Simulation summary

Within PBEsol, harmonic, TiNiSi-type LaPtSn (space group Pnma) (element: Sn) is found to have a one-dimensional root mean square displacement of tin atoms at 298 K (PBEsol) of 0.087 Å.